Calculated properties

crystal & space group & theory & result & observed \\
\hline
Ti8PtAu3 & P4/mmm & DFT-r2SCAN & energy above hull 62 meV/atom; cohesive energy 4.91 eV/atom; states at Fermi level 0.43 per eV per atom; unenhanced Sommerfeld coefficient 12.1 mJ/(mol K²); density 9.66 g/cm³; formation energy with spin-orbit coupling -0.475 eV/atom & - \\
Y$_2$LaSr$_3$Te$_6$ & C2/m & r²SCAN+rVV10 & energy above hull 44 meV/atom; cohesive energy 4.62 eV/atom; states at Fermi level 0.45 per eV per atom; unenhanced Sommerfeld coefficient 12.8 mJ/(mol K²); density 5.61 g/cm³; formation energy with spin-orbit coupling -1.801 eV/atom & - \\
Sn$_2$Pd$_8$As & P4/mmm & DFT-r2SCAN & energy above hull 0.0 meV/atom; cohesive energy 4.33 eV/atom; states at Fermi level 0.41 per eV per atom; unenhanced Sommerfeld coefficient 10.7 mJ/(mol K²); density 10.89 g/cm³; formation energy with spin-orbit coupling -0.486 eV/atom & - \\
Os$_2$SrRbO$_8$ & C2/m & DFT-r2SCAN & energy above hull 97 meV/atom; cohesive energy 5.01 eV/atom; states at Fermi level 0.32 per eV per atom; unenhanced Sommerfeld coefficient 8.9 mJ/(mol K²); density 5.05 g/cm³; formation energy with spin-orbit coupling -1.556 eV/atom & - \\
CuZr$_2$Sc & I4/mmm & DFT-r2SCAN & energy above hull 50 meV/atom; cohesive energy 4.91 eV/atom; states at Fermi level 0.99 per eV per atom; unenhanced Sommerfeld coefficient 9.32 mJ/(mol K²); density 5.98 g/cm³ & - \\
La$_5$AsS$_5$ & C2/m & r²SCAN+rVV10 & energy above hull 70 meV/atom; cohesive energy 5.92 eV/atom; states at Fermi level 0.33 per eV per atom; unenhanced Sommerfeld coefficient 8.6 mJ/(mol K²); density 4.95 g/cm³ & - \\
RuFeY$_2$Si$_2$ & P-4m2 & DFT-r2SCAN & energy above hull 72 meV/atom; cohesive energy 5.45 eV/atom; states at Fermi level 0.47 per eV per atom; unenhanced Sommerfeld coefficient 6.66 mJ/(mol K²); density 5.83 g/cm³ & - \\
Fe$_4$TiSi$_2$ & P4$_2$/mnm & DFT-r2SCAN & energy above hull 121 meV/atom; cohesive energy 4.95 eV/atom; states at Fermi level 0.60 per eV per atom; unenhanced Sommerfeld coefficient 9.94 mJ/(mol K²); density 6.13 g/cm³ & - \\
Li4RhAgSn2 & P-4m2 & DFT-r2SCAN & energy above hull 9 meV/atom; cohesive energy 3.08 eV/atom; states at Fermi level 0.35 per eV per atom; unenhanced Sommerfeld coefficient 6.56 mJ/(mol K²); density 6.04 g/cm³; formation energy with spin-orbit coupling -0.433 eV/atom & - \\
Ir$_4$Co & R-3m & DFT-r2SCAN & energy above hull 26 meV/atom; cohesive energy 6.62 eV/atom; states at Fermi level 0.90 per eV per atom; unenhanced Sommerfeld coefficient 10.65 mJ/(mol K²); density 20.13 g/cm³; formation energy with spin-orbit coupling 0.022 eV/atom & - \\
Ta$_4$LaN$_6$ & Cmcm & DFT-r2SCAN & energy above hull 78 meV/atom; cohesive energy 7.22 eV/atom; states at Fermi level 0.19 per eV per atom; unenhanced Sommerfeld coefficient 4.8 mJ/(mol K²); density 12.18 g/cm³; formation energy with spin-orbit coupling -1.348 eV/atom & - \\
Cu$_2$PbRb$_3$F$_9$ & P-3m1 & DFT-r2SCAN & energy above hull 54 meV/atom; cohesive energy 3.82 eV/atom; states at Fermi level 0.12 per eV per atom; unenhanced Sommerfeld coefficient 4.3 mJ/(mol K²); density 5.33 g/cm³; formation energy with spin-orbit coupling -2.416 eV/atom & - \\
AgCu$_2$PdSc$_4$ & R-3m & DFT-r2SCAN & energy above hull 14 meV/atom; cohesive energy 4.27 eV/atom; states at Fermi level 0.68 per eV per atom; unenhanced Sommerfeld coefficient 12.72 mJ/(mol K²); density 6.02 g/cm³ & - \\
Bi$_2$Pd$_2$Ba & I4/mmm & r²SCAN+rVV10 & energy above hull 40 meV/atom; cohesive energy 3.91 eV/atom; states at Fermi level 0.39 per eV per atom; unenhanced Sommerfeld coefficient 4.55 mJ/(mol K²); density 9.54 g/cm³; formation energy with spin-orbit coupling -0.631 eV/atom & - \\
GaTa$_2$B & P6$_3$/mmc & DFT-r2SCAN & energy above hull 72 meV/atom; cohesive energy 6.78 eV/atom; states at Fermi level 0.21 per eV per atom; unenhanced Sommerfeld coefficient 2.00 mJ/(mol K²); density 12.38 g/cm³; formation energy with spin-orbit coupling -0.550 eV/atom & - \\
Ba2Mg6In3 & P-62m & DFT-r2SCAN & energy above hull 64 meV/atom; cohesive energy 2.21 eV/atom; states at Fermi level 0.63 per eV per atom; unenhanced Sommerfeld coefficient 16.3 mJ/(mol K²); density 3.79 g/cm³ & - \\
NiCoTi$_4$ & F-43m & DFT-r2SCAN & energy above hull 21 meV/atom; cohesive energy 4.94 eV/atom; states at Fermi level 0.86 per eV per atom; unenhanced Sommerfeld coefficient 12.18 mJ/(mol K²); density 5.83 g/cm³ & - \\
GaAuPd$_2$ & P4/mmm & DFT-r2SCAN & energy above hull 19 meV/atom; cohesive energy 4.08 eV/atom; states at Fermi level 0.30 per eV per atom; unenhanced Sommerfeld coefficient 2.80 mJ/(mol K²); density 13.05 g/cm³; formation energy with spin-orbit coupling -0.461 eV/atom & - \\
ZnZr$_2$B$_2$ & Cmmm & DFT-r2SCAN & energy above hull 6 meV/atom; cohesive energy 5.81 eV/atom; states at Fermi level 0.21 per eV per atom; unenhanced Sommerfeld coefficient 2.40 mJ/(mol K²); density 6.59 g/cm³ & - \\
Ir$_7$Fe & Fm-3m & DFT-r2SCAN & energy above hull 0.0 meV/atom; cohesive energy 6.89 eV/atom; states at Fermi level 0.73 per eV per atom; unenhanced Sommerfeld coefficient 13.76 mJ/(mol K²); density 20.73 g/cm³; formation energy with spin-orbit coupling -0.077 eV/atom & - \\
In$_2$Au$_4$AgCa & R-3m & DFT-r2SCAN & energy above hull 79 meV/atom; cohesive energy 3.30 eV/atom; states at Fermi level 0.37 per eV per atom; unenhanced Sommerfeld coefficient 6.96 mJ/(mol K²); density 11.77 g/cm³; formation energy with spin-orbit coupling -0.365 eV/atom & - \\
CoZn6 & Fm-3m & DFT-r2SCAN & energy above hull 58 meV/atom; cohesive energy 1.94 eV/atom; states at Fermi level 0.38 per eV per atom; unenhanced Sommerfeld coefficient 6.23 mJ/(mol K²); density 7.55 g/cm³ & - \\
In$_7$Sr$_2$ & P-3m1 & DFT-r2SCAN & energy above hull 17 meV/atom; cohesive energy 2.69 eV/atom; states at Fermi level 0.43 per eV per atom; unenhanced Sommerfeld coefficient 9.09 mJ/(mol K²); density 6.37 g/cm³ & - \\
Bi$_3$Rh & Cmcm & r²SCAN+rVV10 & energy above hull 92 meV/atom; cohesive energy 3.45 eV/atom; states at Fermi level 0.49 per eV per atom; unenhanced Sommerfeld coefficient 4.64 mJ/(mol K²); density 11.72 g/cm³; formation energy with spin-orbit coupling -0.039 eV/atom & Bi3Rh (β): density 11 g/cm³ (metastable phase, X-ray) \\